Calculated properties

Within DFT-r2SCAN, the Cu-Au-Ga compound CuAu2Ga2 (space group Cmc2_1) is found to have an unscreened Drude ħω_p of 5.78 eV, a lowest principal unscreened plasma frequency of 4.22 eV, a lowest plasmon energy of 13.20 eV, a plasmonic quality factor −ε_1/ε_2 at 633 nm of 0.51, a solar absorptance α_s (opaque) of 28 % and a daylight transmittance of a 10 nm film of 19 %.
the Mg-Ti-Ir compound Mg2TiIr3 (space group Cmmm) was studied in DFT-r2SCAN, where its unscreened Drude ħω_p equals 5.60 eV, its lowest principal unscreened plasma frequency equals 5.33 eV, its lowest plasmon energy equals 16.81 eV, its solar absorptance α_s (opaque) equals 43 %, its daylight transmittance of a 10 nm film equals 24 % and its width of the photon-energy range with hyperbolic dispersion equals 0.00 eV.
Within DFT-r2SCAN, the Mg-Zr-Ru compound MgZr4Ru5 (space group P4/mmm) is found to have an unscreened Drude ħω_p of 4.85 eV, a lowest principal unscreened plasma frequency of 4.49 eV, a lowest plasmon energy of 12.30 eV, a solar absorptance α_s (opaque) of 45 %, a daylight transmittance of a 10 nm film of 24 % and a width of the photon-energy range with hyperbolic dispersion of 0.00 eV.
Within DFT-r2SCAN, ZrTa2Sn (space group Cmcm) is found to have an unscreened Drude ħω_p of 3.89 eV, a lowest principal unscreened plasma frequency of 2.34 eV, a lowest plasmon energy of 18.12 eV, a solar absorptance α_s (opaque) of 44 %, a daylight transmittance of a 10 nm film of 24 % and a width of the photon-energy range with hyperbolic dispersion of 0.00 eV.
the V-W-Mo compound V5W5Mo2 (space group C2/m) was studied in DFT-r2SCAN, where its unscreened Drude ħω_p equals 6.06 eV, its lowest principal unscreened plasma frequency equals 5.81 eV, its lowest plasmon energy equals 10.99 eV, its plasmonic quality factor −ε_1/ε_2 at 633 nm equals 0.04, its solar absorptance α_s (opaque) equals 35 % and its daylight transmittance of a 10 nm film equals 17 %.
europium copper phosphide (EuCu4P3) (space group P4/mmm) was studied in DFT-r2SCAN, where its unscreened Drude ħω_p equals 3.74 eV, its lowest principal unscreened plasma frequency equals 3.64 eV, its lowest plasmon energy equals 17.19 eV, its solar absorptance α_s (opaque) equals 55 %, its daylight transmittance of a 10 nm film equals 41 % and its width of the photon-energy range with hyperbolic dispersion equals 0.00 eV.
the Mg-In-Ga compound MgIn3Ga4 (space group C2/m) was studied in DFT-r2SCAN, where its unscreened Drude ħω_p equals 7.62 eV, its lowest principal unscreened plasma frequency equals 7.04 eV, its lowest plasmon energy equals 12.28 eV, its plasmonic quality factor −ε_1/ε_2 at 633 nm equals 1.4, its solar absorptance α_s (opaque) equals 14 % and its daylight transmittance of a 10 nm film equals 11 %.
Within DFT-r2SCAN, YIrPO (space group P4/nmm) is found to have an unscreened Drude ħω_p of 3.67 eV, a lowest principal unscreened plasma frequency of 0.64 eV, a lowest plasmon energy of 4.63 eV, an interband absorption onset energy of 0.57 eV, a width of the transparent region above the plasmon frequency of 0.00 eV and a solar absorptance α_s (opaque) of 63 %.
Ce6Mg23C (space group Fm-3m) was studied in DFT-r2SCAN, where its unscreened Drude ħω_p equals 1.69 eV, its lowest plasmon energy equals 10.99 eV, its plasmonic quality factor −ε_1/ε_2 at 633 nm equals 0.56, its solar absorptance α_s (opaque) equals 32 %, its daylight transmittance of a 10 nm film equals 24 % and its average imaginary part of the interband relative permittivity (800–2500 nm) equals 59.
Within DFT-r2SCAN, the Nb-V-Ni-Ir compound NbVNiIr (space group Pmmm) is found to have an unscreened Drude ħω_p of 5.05 eV, a lowest principal unscreened plasma frequency of 4.42 eV, a lowest plasmon energy of 13.98 eV, a plasmonic quality factor −ε_1/ε_2 at 633 nm of 0.08, a solar absorptance α_s (opaque) of 35 % and a daylight transmittance of a 10 nm film of 14 %.
the Y-Pd-Au compound Y6PdAu5 (space group Cmmm) was studied in DFT-r2SCAN, where its unscreened Drude ħω_p equals 5.11 eV, its lowest principal unscreened plasma frequency equals 4.92 eV, its lowest plasmon energy equals 11.91 eV, its plasmonic quality factor −ε_1/ε_2 at 633 nm equals 0.72, its solar absorptance α_s (opaque) equals 37 % and its daylight transmittance of a 10 nm film equals 59 %.
Within DFT-r2SCAN, the Ho-Au-Bi compound Ho5Au2Bi (space group I4/mcm) is found to have an unscreened Drude ħω_p of 2.25 eV, a lowest principal unscreened plasma frequency of 2.05 eV, a lowest plasmon energy of 13.53 eV, a plasmonic quality factor −ε_1/ε_2 at 633 nm of 0.19, a solar absorptance α_s (opaque) of 47 % and a daylight transmittance of a 10 nm film of 38 %.